[HSE06+D3(BJ)] Zr2SnPtSe8 [P3m1], +1% biaxial strain in the (0001) plane: calculated energy band gap = 0.21 eV
[PET-OMAD-S (machine-learned potential)] tetragonal Cd₃Pt₄In [I4/mmm]: V/N = 16.8 Å^3/atom
[DFT (r2SCAN)] NaSr3RuO6 [R-3c]: maximum local magnetic moment = 1.58 Bohr magnetons, spontaneous magnetization = 0.00 T, energy by which FM order is favored over the best competing order = -21 meV per magnetic atom
[DFT (r2SCAN)] orthorhombic MgNi₂O₃ [Immm]: crystal density = 5.77 g cm⁻³, signed distance to the hull of all other phases (positive above) = 8 meV per atom, cohesive energy of the solid = 5.03 eV atom⁻¹
[DFT (r2SCAN)] cubic TaCo₄Ir [F4̄3m]: free-carrier plasma energy without interband screening = 3.12 eV, lowest plasmon frequency = 10.70 eV, solar absorptivity of the opaque material = 38 %, luminous transmittance of a 10 nm thick film = 18 %, average interband dielectric loss factor ε″ over the 800–2500 nm band = 61
[DFT (r2SCAN)] rhombohedral PdAuSe₂ [R3̄m]: average atomic basin volume of palladium from Bader analysis = 16.2 Å3, average atomic basin volume of gold from Bader analysis = 30.5 Å3, average atomic basin volume of selenium from Bader analysis = 23.0 Å3
[r²SCAN + spin-orbit coupling] orthorhombic PbCdO₃ [Pnma] (remark: The undoped crystal's own electrons and holes change the coefficient by 10 μV/K or more up to 10¹⁹ per cm³ at 300 K, up to 10²⁰ at 600 K and up to 10²¹ at 900 K, and the second set's often at heavier doping and lower temperature too. Those values, of which some even have their sign reversed, hang on the gap, and on giving electrons and holes the same relaxation time. r2SCAN usually makes a gap too narrow): Seebeck coefficient S of the undoped material at 300 K = -234 μV K⁻¹, Seebeck coefficient S of the undoped material at 600 K = -128 μV K⁻¹, Seebeck coefficient S of the undoped material at 900 K = -107 μV K⁻¹
[PBEsol + spin-orbit coupling] cubic MgPdBi [F4̄3m]: temperature coefficient of resistivity at 300 K = 0.35 % per K, resistivity ρ at T = 77 K = 2.6 μΩ·cm, resistivity of a 8 nm nanowire along the most favorable of the three axes at 300 K = 25 μΩ·cm, current-weighted carrier mean free path ℓ (300 K) = 12 nm, Drude lifetime τD at T = 300 K = 14 fs, electronic thermal conductivity κe at 300 K estimated using the Wiedemann-Franz law = 55 W m⁻¹ K⁻¹
[hybrid DFT (HSE06)] orthorhombic RbTl₂VCl₅ [Immm]: max. abs. magnetic moment per V atom (within atomic spheres) = 2.45 Bohr magnetons
[r²SCAN+rVV10] monoclinic ordered CsSe₀.₅S₀.₅ [P2₁/c]: effective electron mass at 3° to the a direction = 1.3 m₀, electron effective mass along the b axis = 4.5 m₀, electron effective mass me* at 3° from the (001) normal = 9.4 m₀
[DFT (r2SCAN)] orthorhombic IGZO (ZnInGaO₄) [Imma]: electron effective mass = 0.23 m₀; vs experiment: ZnInGaO4 (amorphous): electron mass = 0.34 m_e
[DFT (r2SCAN)] orthorhombic ordered TiTaSi₀.₂₅Ge₀.₇₅ [Amm2], ε_biax = +2.4% in the (100) plane: wavenumber of the lowest-lying optical phonon at the Brillouin zone centre (negative if imaginary) = -47.23 cm^-1
[PET-MAD-S 1.6 (machine-learned potential)] Cd2AlNS2 [Cmc21]: V/N = 19.0 Å^3/atom
[DFT (r2SCAN)] cubic YScZnAl [F4̄3m]: density of states at the Fermi energy = 0.58 per eV per atom
[DFT (r2SCAN)] tetragonal Sc₂AuZn₂ [I4mm]: shear modulus G = 49.2 GPa, Young's modulus (Y) = 126 GPa, Poisson ratio (ν) = 0.28, crystal density = 7.78 g cm⁻³, B = 96.4 GPa, universal anisotropic index = 1.5
[DFT (r2SCAN)] orthorhombic Ti₂Ga₃ [Fdd2]: average interband dielectric loss factor ε″ over the 800–2500 nm band = 31
[DFT (r2SCAN)] monoclinic InPu₂F₈ [Cm]: shortest Pu–F bond length = 2.29 Å, shortest In–F bond length = 2.73 Å
[DFT (r2SCAN)] monoclinic LiGd₂RhO₆ [P2₁/c]: magnetic moment at the Gd site = 6.84 Bohr magnetons, magnetic moment at the Rh site = -0.88 Bohr magnetons
[DFT (r2SCAN)] Zr3Rh4Zn [R-3m]: reflectance at 450 nm = 46 %, reflectance at 550 nm = 40 %, reflectance at 633 nm = 41 %, reflectance at 650 nm = 42 %
[r²SCAN+U shifted to the HSE06 gap] monoclinic Mn₂FeReO₆ [P2₁/c]: n (λ = 589 nm, E at 14° to a) = 1.23, refractive index at 589 nm for light polarized along b = 1.60, refractive index (589 nm, 20° from c) = 2.98
[r²SCAN+rVV10] hexagonal Cs₆PbS₄ [P6₃mc]: stiffness matrix element C11 = 31.5 GPa, stiffness matrix element C12 = 20.0 GPa, stiffness matrix element C13 = 14.3 GPa, stiffness matrix element C33 = 14.4 GPa, stiffness matrix element C44 = 8.7 GPa
[r²SCAN+rVV10 with HSE06 band edges] Sr₂TiO₄ (001)/InP (100) interface: ΔEv (Sr₂TiO₄ relative to InP) = -2.32 eV, ΔEc (Sr₂TiO₄ relative to InP) = -0.17 eV
[DFT (r2SCAN)] rhombohedral Ba₄TiRu₃O₁₂ [R3̄m]: stiffness matrix element C11 = 231 GPa, stiffness matrix element C12 = 80.9 GPa, stiffness matrix element C13 = 77.1 GPa, stiffness matrix element C33 = 268 GPa, stiffness matrix element C44 = 36.1 GPa, stiffness matrix element C14 = 4.1 GPa
[HSE06 + spin-orbit coupling] In0.6875Ga0.3125Sb/InSb on InP0.125Sb0.875(001) (remark: a layer has next to no gap): ΔEc (InSb relative to In₀.₆₈₇₅Ga₀.₃₁₂₅Sb) = 0.094 eV, ΔEv (In₀.₆₈₇₅Ga₀.₃₁₂₅Sb relative to InSb) = -0.010 eV, calculated band gap of In₀.₆₈₇₅Ga₀.₃₁₂₅Sb = 0.015 eV, calculated band gap of InSb = 0.100 eV